First-principles data

Ti2Fe2RhPdAl2 in P-4m2 | PET-OMat-S (machine-learned potential) | volume of the conventional unit cell (8 atoms): 108.0 Å³
Cd<sub>5</sub>HgS<sub>4</sub>Te<sub>2</sub> in P1, triclinic | r2SCAN+SOC | volume of the conventional unit cell (Z = 1): 340.4 Å³